Task: estimate the r2SCAN with spin–orbit coupling result for electrons in the conduction band of Bi₄GeSe₇ (P3̄m1) (remark: The undoped crystal's own electrons and holes change the coefficient by 10 μV/K or more up to 10¹⁸ per cm³ at 300 K, up to 10¹⁹ at 600 K and up to 10¹⁹ at 900 K, and the second set's often at heavier doping and lower temperature too. Those values hang on the gap, and on giving electrons and holes the same relaxation time. r2SCAN usually makes a gap too narrow. HSE06 gives these bands a gap of 0.23 eV).
Answer: (PF/τ)_max (300 K) 1.7 ×10¹⁰ W/(m K² s) and (PF/τ)_max (600 K) 4.6 ×10¹⁰ W/(m K² s)

Task: estimate the HSE06 with spin–orbit coupling result for electrons in the conduction band of MgSnAsP (Cc).
Answer: (PF/τ)_max (300 K) 16 ×10¹⁰ W/(m K² s), (PF/τ)_max (600 K) 51 ×10¹⁰ W/(m K² s) and (PF/τ)_max (900 K) 86 ×10¹⁰ W/(m K² s)

Task: estimate the r2SCAN with spin–orbit coupling result for holes in Sc₃GaO₆ (Cmc2₁).
Answer: (PF/τ)_max (300 K) 8.2 ×10¹⁰ W/(m K² s), (PF/τ)_max (600 K) 25 ×10¹⁰ W/(m K² s) and (PF/τ)_max (900 K) 35 ×10¹⁰ W/(m K² s)

Task: estimate the HSE06 with spin–orbit coupling result for electrons in the conduction band of SrCaZnN₂ (I4mm).
Answer: (PF/τ)_max (300 K) 20 ×10¹⁰ W/(m K² s), (PF/τ)_max (600 K) 53 ×10¹⁰ W/(m K² s) and (PF/τ)_max (900 K) 84 ×10¹⁰ W/(m K² s)

Task: estimate the r2SCAN with spin–orbit coupling result for electrons in the conduction band of Sr₃P₃N₇ (P2/c).
Answer: (PF/τ)_max (300 K) 13 ×10¹⁰ W/(m K² s), (PF/τ)_max (600 K) 21 ×10¹⁰ W/(m K² s) and (PF/τ)_max (900 K) 25 ×10¹⁰ W/(m K² s)

Task: estimate the r2SCAN with spin–orbit coupling result for electrons in CuAlSeS (I212121).
Answer: maximum S²σ/τ at 300 K for abs(S) ≥ 100 μV/K 1.9 ×10¹⁰ W/(m K² s), maximum S²σ/τ at 600 K for abs(S) ≥ 100 μV/K 9.6 ×10¹⁰ W/(m K² s) and maximum S²σ/τ at 900 K for abs(S) ≥ 100 μV/K 25 ×10¹⁰ W/(m K² s)

Q: What does r2SCAN with spin–orbit coupling give for electrons in AgI (F-43m)?
A: The (PF/τ)_max (300 K) is 1.8 ×10¹⁰ W/(m K² s), the (PF/τ)_max (600 K) is 4.9 ×10¹⁰ W/(m K² s) and the (PF/τ)_max (900 K) is 8.8 ×10¹⁰ W/(m K² s).

Task: estimate the r2SCAN with spin–orbit coupling result for holes in CuScZrSe₄ (Imma) (remark: The undoped crystal's own electrons and holes change the coefficient by 10 μV/K or more up to 10¹⁹ per cm³ at 300 K, up to 10²⁰ at 600 K and up to 10²⁰ at 900 K, and the second set's often at heavier doping and lower temperature too. Those values, of which some even have their sign reversed, hang on the overlap, and on giving electrons and holes the same relaxation time. r2SCAN can close a real gap. HSE06 gives these bands a gap of 0.31 eV).
Answer: (PF/τ)_max (300 K) 5.9 ×10¹⁰ W/(m K² s), (PF/τ)_max (600 K) 21 ×10¹⁰ W/(m K² s) and (PF/τ)_max (900 K) 37 ×10¹⁰ W/(m K² s)

Task: estimate the HSE06 with spin–orbit coupling result for holes in Bi₂Te₃ (P3̄m1).
Answer: (PF/τ)_max (300 K) 11 ×10¹⁰ W/(m K² s)

Q: What does HSE06 with spin–orbit coupling give for holes in Ba7SrTi8O24 (I4mm)?
A: The (PF/τ)_max (300 K) is 13 ×10¹⁰ W/(m K² s), the (PF/τ)_max (600 K) is 26 ×10¹⁰ W/(m K² s) and the (PF/τ)_max (900 K) is 36 ×10¹⁰ W/(m K² s).

Task: estimate the HSE06 with spin–orbit coupling result for electrons in CdIn2SiAs4 (I-42m).
Answer: maximum S²σ/τ at 900 K for abs(S) ≥ 100 μV/K 4.8 ×10¹⁰ W/(m K² s)

Q: What does HSE06 with spin–orbit coupling give for holes in Sn₂(PO₄)Cl (Ama2)?
A: The maximum S²σ/τ at 300 K for abs(S) ≥ 100 μV/K is 8.0 ×10¹⁰ W/(m K² s).

Task: estimate the HSE06 with spin–orbit coupling result for electrons in the conduction band of Zr₃Sn₂S₈ (C2/m).
Answer: maximum S²σ/τ at 300 K for abs(S) ≥ 100 μV/K 5.4 ×10¹⁰ W/(m K² s)

Task: estimate the r2SCAN with spin–orbit coupling result for electrons in the conduction band of Ba₃Sn₂O₇ (I4/mmm).
Answer: (PF/τ)_max (300 K) 2.7 ×10¹⁰ W/(m K² s), (PF/τ)_max (600 K) 7.6 ×10¹⁰ W/(m K² s) and (PF/τ)_max (900 K) 13 ×10¹⁰ W/(m K² s)

Task: estimate the r2SCAN with spin–orbit coupling result for electrons in the conduction band of Sc₂SiS (R3̄m) (remark: The undoped crystal's own electrons and holes change the coefficient by 10 μV/K or more up to 10²¹ per cm³ at 300 K, up to 10²¹ at 600 K and up to 10²¹ at 900 K, and the second set's often at heavier doping and lower temperature too. Those values hang on the overlap, and on giving electrons and holes the same relaxation time. r2SCAN can close a real gap. HSE06 gives these bands no gap).
Answer: (PF/τ)_max (300 K) 1.1 ×10¹⁰ W/(m K² s), (PF/τ)_max (600 K) 4.0 ×10¹⁰ W/(m K² s) and (PF/τ)_max (900 K) 8.3 ×10¹⁰ W/(m K² s)

Task: estimate the r2SCAN with spin–orbit coupling result for holes in Cu2MgGeSe4 (I-42m) (remark: The undoped crystal's own electrons and holes change the coefficient by 10 μV/K or more up to 10¹⁸ per cm³ at 600 K and up to 10¹⁹ at 900 K, and the second set's often at heavier doping and lower temperature too. Those values, of which some even have their sign reversed, hang on the gap, and on giving electrons and holes the same relaxation time. r2SCAN usually makes a gap too narrow. HSE06 gives these bands a gap of 1.15 eV).
Answer: (PF/τ)_max (300 K) 14 ×10¹⁰ W/(m K² s), (PF/τ)_max (600 K) 45 ×10¹⁰ W/(m K² s) and (PF/τ)_max (900 K) 73 ×10¹⁰ W/(m K² s)